When C6Si5Sn in No. 156 is calculated with MACE-MPA-0 (machine-learned potential), the cell volume V is 137.0 Å³ and the number of formula units Z is 1.

When K4Na2AsP in P-6m2 is calculated with r²SCAN+rVV10, the cell volume V is 245.6 Å³ and the number of formula units Z is 1.

We ran DFT (r2SCAN) on Nb5W in No. 65 and found that its cell volume V is 211.1 Å³, its number of atoms in the cell is 12 and its volume per atom is 17.59 Å³.

We ran r²SCAN+rVV10 on Ag2BaS4Zr in No. 121 and found that its cell volume V (Z = 2) is 396.3 Å³ and its volume per atom is 24.77 Å³.

When AlGa3In2Sb6 in No. 156 is calculated with PBE+D3(BJ), the cell volume V is 377.1 Å³ and the number of formula units Z is 1.

When Ca6OSn2 in No. 164 is calculated with MACE-MPA-0 (machine-learned potential), the cell volume V is 239.8 Å³, the number of atoms in the cell is 9 and the volume per atom is 26.65 Å³.

When AlB2-type B2Zr is calculated with WC, the cell volume V is 30.40 Å³ and the number of atoms in the cell is 3.

We ran DFT (LDA) on SnPbGe2Si2 in Cm and found that its cell volume V is 621.4 Å³ and its number of formula units Z is 4.

When cubic perovskite O3SnSr is calculated with CHGNet 0.3.0 (machine-learned potential), the cell volume V is 69.65 Å³, the number of atoms in the cell is 5 and the volume per atom is 13.93 Å³.

When Eu2PrGa4Al7 in Immm is calculated with PBE+U, the cell volume V is 578.8 Å³ and the number of atoms in the cell is 28.

We ran DFT (r2SCAN) on Mg3Pd12Zr in No. 123 and found that its cell volume V (Z = 1) is 246.7 Å³ and its volume per atom is 15.42 Å³.

When Hf2AlO in P63/mmc is calculated with hybrid DFT (HSE06), the cell volume V is 123.3 Å³ and the number of atoms in the cell is 8.

We ran DFT-PBEsol on Sr2Ru4Ge2AsP in Amm2 and found that its cell volume V (20 atoms) is 364.8 Å³.

We ran DFT-PBEsol on Heusler AlRu2Ti and found that its cell volume V (Z = 4) is 218.6 Å³.

We ran DFT (r2SCAN) on YbNi2P2 in Fmmm and found that its cell volume V (20 atoms) is 274.3 Å³.

We ran SCAN on Ba2MgTe3 in Pnma and found that its cell volume V (24 atoms) is 907.7 Å³ and its volume per atom is 37.82 Å³.

We ran DFT (r2SCAN) on C4Ni13Yb4 in No. 65 and found that its cell volume V (Z = 2) is 527.1 Å³.

When CuRbS3Si in No. 15 is calculated with r²SCAN+rVV10, the cell volume V (Z = 16) is 2133 Å³.

We ran DFT (r2SCAN) on Sr2CaBN3 in P4/mmm and found that its cell volume V (7 atoms) is 115.7 Å³ and its volume per atom is 16.53 Å³.

We ran GFN1-xTB (tight binding) on ordered Sn0.25Si0.25Ge0.5 in No. 25 and found that its cell volume V (4 atoms) is 102.2 Å³.

We ran DFT-PBEsol on Pd3Se3Te in No. 8 and found that its cell volume V (Z = 2) is 279.0 Å³.

We ran PET-MAD-S 1.6 (machine-learned potential) on behierite (BO4Ta) and found that its cell volume V is 212.1 Å³ and its number of formula units Z is 4.

When Mo12NbV6 in No. 2 is calculated with DFT (r2SCAN), the cell volume V is 283.9 Å³, the number of formula units Z is 1 and the volume per atom is 14.94 Å³.

We ran AM05 on natrotantite (Na2O11Ta4) and found that its cell volume V (hexagonal axes, 102 atoms) is 1227 Å³ and its volume per atom is 12.03 Å³.

We ran DFT-PBEsol on Hg3S3Se2Zn2 in No. 160 and found that its cell volume V (hexagonal axes) is 726.2 Å³ and its number of formula units Z is 3.

When Fe9Ni3O16 in No. 25 is calculated with PBE+U, the cell volume V (Z = 1) is 311.9 Å³.

We ran DFT (r2SCAN) on Heusler CuAuZn2 in Fm-3m and found that its cell volume V is 226.6 Å³, its number of formula units Z is 4 and its volume per atom is 14.16 Å³.

When AsInIr in No. 216 is calculated with DFT (r2SCAN), the cell volume V is 236.0 Å³, the number of formula units Z is 4 and the volume per atom is 19.67 Å³.

When Si4Ta3Zr in No. 6 is calculated with DFT (LDA), the cell volume V (8 atoms) is 121.8 Å³ and the volume per atom is 15.23 Å³.

We ran DFT-PBEsol on NbO6Pb2Sn in No. 123 and found that its cell volume V is 139.8 Å³ and its number of formula units Z is 1.

When CaF2-type NiSi2 is calculated with DFT-PBEsol, the cell volume V is 156.6 Å³ and the number of formula units Z is 4.

When Br5MnTi in No. 8 is calculated with r²SCAN+U+rVV10, the cell volume V is 391.9 Å³, the number of atoms in the cell is 14 and the volume per atom is 27.99 Å³.